{"compound": "monolayer MoSi2N4 on Nb2CS2", "method": "r²SCAN+rVV10", "unrelaxed separation energy per unit area [J/m^2]": 0.330, "vertical separation dz at the interface [Å]": 3.26, "work function Φ of the contact [eV]": 5.77, "vacuum level shift on adding the 2D layer [eV]": -0.365}
{"compound": "Sc (0001)/GaS monolayer", "method": "r²SCAN+rVV10", "remark": "the sheet didn't stay whole", "unrelaxed separation energy per unit area [J/m^2]": 5.28, "vertical separation dz at the interface [Å]": 1.83, "work function Φ of the contact [eV]": 3.75, "vacuum level shift on adding the 2D layer [eV]": 1.27}
{"compound": "Pt (110)/SnO monolayer", "method": "r²SCAN+rVV10", "remark": "the sheet didn't stay whole", "unrelaxed separation energy per unit area [J/m^2]": 3.01, "vertical separation dz at the interface [Å]": 1.94, "work function Φ of the contact [eV]": 5.49, "vacuum level shift on adding the 2D layer [eV]": -0.827}
{"compound": "monolayer α-In2Se3 (tetrahedral In down) on NbS2", "method": "r²SCAN+rVV10", "unrelaxed separation energy per unit area [J/m^2]": 0.277, "vertical separation dz at the interface [Å]": 3.293, "work function Φ of the contact [eV]": 6.296, "vacuum level shift on adding the 2D layer [eV]": 0.381}
{"compound": "Ta (110)/PbI2 monolayer", "method": "r²SCAN+rVV10", "remark": "the sheet didn't stay whole", "unrelaxed separation energy per unit area [J/m^2]": 2.236, "vertical separation dz at the interface [Å]": 2.333, "work function Φ of the contact [eV]": 4.931, "vacuum level shift on adding the 2D layer [eV]": -0.551}
{"compound": "monolayer GaTe on Cr(110)", "method": "r²SCAN+rVV10", "unrelaxed separation energy per unit area [J/m^2]": 1.35, "vertical separation dz at the interface [Å]": 2.42, "work function Φ of the contact [eV]": 4.97, "vacuum level shift on adding the 2D layer [eV]": -0.776}
{"compound": "TaS2/MoSSe monolayer (S side down)", "method": "r²SCAN+rVV10", "unrelaxed separation energy per unit area [J/m^2]": 0.326, "vertical separation dz at the interface [Å]": 3.20, "work function Φ of the contact [eV]": 6.13, "vacuum level shift on adding the 2D layer [eV]": -0.923}
{"compound": "Rh (100)/SnS monolayer", "method": "r²SCAN+rVV10", "remark": "the sheet didn't stay whole", "unrelaxed separation energy per unit area [J/m^2]": 2.711, "vertical separation dz at the interface [Å]": 2.011, "work function Φ of the contact [eV]": 5.201, "vacuum level shift on adding the 2D layer [eV]": -1.421}
{"compound": "RhTe2/phosphorene monolayer", "method": "r²SCAN+rVV10", "unrelaxed separation energy per unit area [J/m^2]": 0.335, "vertical separation dz at the interface [Å]": 3.41, "work function Φ of the contact [eV]": 5.16, "vacuum level shift on adding the 2D layer [eV]": -0.103}
{"compound": "monolayer GeS on ZrN(100)", "method": "r²SCAN+rVV10", "remark": "the sheet didn't stay whole", "unrelaxed separation energy per unit area [J/m^2]": 1.26, "vertical separation dz at the interface [Å]": 2.81, "work function Φ of the contact [eV]": 2.23, "vacuum level shift on adding the 2D layer [eV]": 1.41}
{"compound": "monolayer BiOI on Ag(111)", "method": "r²SCAN+rVV10", "unrelaxed separation energy per unit area [J/m^2]": 0.459, "vertical separation dz at the interface [Å]": 2.988, "work function Φ of the contact [eV]": 4.447, "vacuum level shift on adding the 2D layer [eV]": -0.252}
{"compound": "Pt (111)/GeSe monolayer", "method": "r²SCAN+rVV10", "remark": "the sheet didn't stay whole", "unrelaxed separation energy per unit area [J/m^2]": 2.494, "work function Φ of the contact [eV]": 5.853, "vacuum level shift on adding the 2D layer [eV]": -1.260}
{"compound": "Pt (111)/WS2 monolayer", "method": "r²SCAN+rVV10", "unrelaxed separation energy per unit area [J/m^2]": 0.923, "vertical separation dz at the interface [Å]": 2.47, "work function Φ of the contact [eV]": 5.85, "vacuum level shift on adding the 2D layer [eV]": -0.961}
{"compound": "1T-TaSe2/GeS monolayer", "method": "r²SCAN+rVV10", "unrelaxed separation energy per unit area [J/m^2]": 0.319, "vertical separation dz at the interface [Å]": 3.183, "work function Φ of the contact [eV]": 4.830}
{"compound": "monolayer α-In2Se3 (tetrahedral In down) on ZrC(100)", "method": "r²SCAN+rVV10", "unrelaxed separation energy per unit area [J/m^2]": 0.419, "vertical separation dz at the interface [Å]": 3.16, "work function Φ of the contact [eV]": 4.05, "vacuum level shift on adding the 2D layer [eV]": 1.46}
{"compound": "Cu (100)/ZrSe3 monolayer", "method": "r²SCAN+rVV10", "remark": "the sheet didn't stay whole", "unrelaxed separation energy per unit area [J/m^2]": 1.608, "vertical separation dz at the interface [Å]": 2.272, "work function Φ of the contact [eV]": 4.653, "vacuum level shift on adding the 2D layer [eV]": 0.226}
{"compound": "monolayer PtS2 on Mo(100)", "method": "r²SCAN+rVV10", "remark": "the sheet didn't stay whole", "unrelaxed separation energy per unit area [J/m^2]": 3.94, "vertical separation dz at the interface [Å]": 1.88, "work function Φ of the contact [eV]": 3.92, "vacuum level shift on adding the 2D layer [eV]": 1.63}
{"compound": "VTe2/WSe2 monolayer", "method": "r²SCAN+rVV10", "unrelaxed separation energy per unit area [J/m^2]": 0.284, "vertical separation dz at the interface [Å]": 3.68, "work function Φ of the contact [eV]": 4.83, "vacuum level shift on adding the 2D layer [eV]": -0.0310}
{"compound": "Ga (010)/PbI2 monolayer", "method": "r²SCAN+rVV10", "unrelaxed separation energy per unit area [J/m^2]": 0.247, "vertical separation dz at the interface [Å]": 3.341, "work function Φ of the contact [eV]": 4.826}
{"compound": "Ag (110)/BiOCl monolayer", "method": "r²SCAN+rVV10", "unrelaxed separation energy per unit area [J/m^2]": 0.434, "vertical separation dz at the interface [Å]": 2.553, "work function Φ of the contact [eV]": 4.142}
{"compound": "Td-WTe2/PtTe2 monolayer", "method": "r²SCAN+rVV10", "unrelaxed separation energy per unit area [J/m^2]": 0.251, "vertical separation dz at the interface [Å]": 3.578, "work function Φ of the contact [eV]": 4.729, "vacuum level shift on adding the 2D layer [eV]": 0.055}
{"compound": "Zr (0001)/WS2 monolayer", "method": "r²SCAN+rVV10", "unrelaxed separation energy per unit area [J/m^2]": 2.606, "vertical separation dz at the interface [Å]": 1.837, "work function Φ of the contact [eV]": 4.419, "vacuum level shift on adding the 2D layer [eV]": 0.082}
{"compound": "monolayer HfS2 on Td-WTe2", "method": "r²SCAN+rVV10", "unrelaxed separation energy per unit area [J/m^2]": 0.253, "vertical separation dz at the interface [Å]": 3.337, "work function Φ of the contact [eV]": 4.658, "vacuum level shift on adding the 2D layer [eV]": 0.480}
{"compound": "Os (0001)/phosphorene monolayer", "method": "r²SCAN+rVV10", "remark": "the sheet didn't stay whole", "unrelaxed separation energy per unit area [J/m^2]": 3.40, "vertical separation dz at the interface [Å]": 2.02, "work function Φ of the contact [eV]": 5.52, "vacuum level shift on adding the 2D layer [eV]": -1.25}